Crystal	Symmetry	System	Theory	Remark	Result
PtRhSb2	P-3m1, #164	-	DFT (r2SCAN)	-	field gradient's asymmetry (Rh) 0.00; field gradient Vzz (Sb) 7.23 ×10²¹ V/m²; field gradient's asymmetry (Sb) 0.00; quadrupole coupling size (Sb) 94.9 MHz; highest NQR line (Sb) 28.5 MHz
SrCaF4	R-3m	-	PET-MAD-S 1.6 (machine-learned potential)	-	volume 14.9 Å³ per atom
TbFeO3	Pnma	-	r2SCAN+U	without LO-TO splitting	highest zone-center phonon 653 cm⁻¹
HgIn5Br6	C2/m	-	r2SCAN+rVV10 shifted to the HSE06 gap	-	refractive index at long wavelengths 3.52; electronic permittivity 12.4; refractive index at 589 nm 2.78; birefringence at long wavelengths 1.680; birefringence at 589 nm 1.028; onset of direct absorption at 1 per μm 0.66 eV
Ba2Ag2NpS5	C2/m	at 300 K	r2SCAN+rVV10	-	median free path (heat carriers) 23 nm; median speed (heat carriers) 1.7 km/s; median lifetime (heat carriers) 13 ps
Gd4CaON4	I4/m, #87	-	DFT (r2SCAN)	-	electrons per atom (filled shells, N 2p) 4.2; band centre from the valence band top (filled shells, N 2p) -1.94 eV
cubic Rh2NiO4	-	-	hybrid DFT (HSE06)	-	magnetic moment 0.00 μB per atom
Sr3CaGa2	Immm	-	DFT (r2SCAN)	-	site moments (Ga) -0.09 μB
GaCuTi2	P4/mmm, #123	-	DFT (r2SCAN)	-	permittivity at 633 nm (ε1) 0.20; permittivity at 633 nm (ε2) 16
PdPbBr5	C2/c, #15	-	r2SCAN+rVV10	-	energy above hull 36 meV/atom; cohesive energy 2.75 eV/atom; density 5.55 g/cm³
zincite (ZnO)	-	Ag–Li defect pair (Ag_Zn–Li_i)	DFT (r2SCAN)	-	transition level above valence band (+1/0) 0.02 eV
CdCuNaS2	P3m1, #156	at 6 GPa	DFT (r2SCAN)	-	volume 18.1 Å³ per atom
Y2FePt3Si4	C222	In substituting for Si (site 1 of 3), 1 in 12	DFT-PBEsol	doubtful: the average over energy may be far from the value at the Fermi level itself, and can even change the other way	density of states within about 0.4 eV of the Fermi level 0.463 states/eV per atom
FeBi2ScO6	R-3, #148	on the lattice of TiBi2FeO6	DFT (r2SCAN)	-	largest spin moment on one atom 4.104 μB
Ga4PdMg5	P4/mmm, #123	-	DFT (r2SCAN)	-	elastic constant (C11) 72.9 GPa; elastic constant (C12) 53.4 GPa; elastic constant (C13) 57.5 GPa; elastic constant (C33) 62.3 GPa; elastic constant (C44) 31.6 GPa; elastic constant (C66) 35.6 GPa
CaIr2GaSi	P4/nmm	-	DFT (r2SCAN)	-	reflectance (450 nm) 51 %; reflectance (550 nm) 56 %; reflectance (633 nm) 56 %; reflectance (650 nm) 56 %
AlInMgS4	I-4, #82	-	DFT (r2SCAN)	-	rms displacement at 298 K (S, c) 0.115 Å; rms displacement at 298 K (S, perpendicular to c) 0.111 Å
CeFeO3	Pnma	-	r2SCAN+U	-	electrons per atom (filled shells, O 2p) 5.0; band centre from the valence band top (filled shells, O 2p) -4.46 eV
glassy O0.6667Hf0.3333	-	B interstitial (B_i), mean over sites	hybrid DFT (HSE06)	this method missed its lab check; a learned potential made the glass	vertical level above valence band (charge +2 to +3) 1.97 eV; vertical level below conduction band (charge +2 to +3) 3.69 eV; vertical level above valence band (charge +1 to +2) 1.24 eV; vertical level below conduction band (charge +1 to +2) 4.42 eV
ScY3	Cmcm, #63	-	DFT (r2SCAN)	-	resistivity times mean free path along worst axis 34.9 ×10⁻¹⁶ Ω m²; spin polarisation of current 2 %
Sn2Zn2CaBa	P-3m1, #164	-	DFT (r2SCAN)	-	elastic constant (C11) 112 GPa; elastic constant (C12) 24.4 GPa; elastic constant (C13) 24.0 GPa; elastic constant (C33) 43.2 GPa; elastic constant (C44) 31.9 GPa; elastic constant (C14) 7.5 GPa
CrLaOS2	Pnma, #62	-	DFT (r2SCAN)	-	largest atomic moment 2.42 μB; magnetisation 0.40 T; lead of parallel spins over the best other order 1 meV per magnetic atom
InZnHfSc	P4mm, #99	-	DFT (r2SCAN)	-	magnetisation 0.034 T; spin polarisation at Fermi level 12 %
CeEuAgTe2Se	Cmcm	-	r2SCAN+rVV10	-	electron mass (along a) 1.3 m_e; electron mass (along b) 1.3 m_e; electron mass (along c) 2.0 m_e
Ti4Y2O11	C2/c, #15	-	DFT (r2SCAN)	without LO-TO splitting	highest zone-center phonon 827 cm⁻¹
Pt6ZnAl	P4/mmm	-	DFT (r2SCAN)	-	calculated band gap 0.00 eV
InGdTeO6	P312, #149	-	DFT (r2SCAN)	-	nearest neighbours (Te–O) 1.93 Å; nearest neighbours (In–O) 2.16 Å; nearest neighbours (Gd–O) 2.34 Å
Ba2Pt3AuSb4	P-4m2	-	r2SCAN+rVV10	-	reflectance (450 nm) 43 %; reflectance (550 nm) 44 %; reflectance (633 nm) 48 %; reflectance (650 nm) 50 %
PdRhSr6	C2/m, #12	-	r2SCAN+rVV10	-	interband ε2 (0.5 eV) 53; interband ε2 (0.75 eV) 43; interband ε2 (1 eV) 27; interband ε2 (1.25 eV) 19; interband ε2 (1.5 eV) 14; interband ε2 (2 eV) 8.6
AmBa6O8	Fm-3m, #225	-	DFT (r2SCAN)	-	energy above hull 26 meV/atom; cohesive energy 5.32 eV/atom; density 6.14 g/cm³; formation energy with spin-orbit coupling -2.868 eV/atom
Cs2NiVS4	C2/c	-	r2SCAN+rVV10	-	mean spins with what they induce (Ni) 1 μB
NbRhGe	F-43m	holes	HSE06 + SOC	-	highest power factor over relaxation time (300 K) 44 ×10¹⁰ W/(m K² s); highest power factor over relaxation time (600 K) 130 ×10¹⁰ W/(m K² s); highest power factor over relaxation time (900 K) 190 ×10¹⁰ W/(m K² s)